{"formula": "tetragonal BaTiO3(100) covered by orthorhombic VB(010)", "xc": "r2SCAN+rVV10 with HSE06 band edges", "remark": "this method failed a lab check: a barrier's change between two metals on one substrate", "electron Schottky barrier [eV]": 0.291, "hole Schottky barrier [eV]": 2.99}
{"formula": "C6H4BCl3N2Se", "sg": "C2/m, No. 12", "case": "at 4.5 GPa", "xc": "rVV10", "remark": "without LO-TO splitting", "highest Γ-point phonon frequency [cm^-1]": 3204}
{"formula": "Pb3GeS2SeTe", "sg": "I4mm, No. 107", "xc": "r²SCAN", "harmonic mean of the directional hole effective masses [m_e]": 0.294}
{"formula": "KTcPO5", "sg": "C2, No. 5", "xc": "HSE06", "calculated energy gap [eV]": 2.7}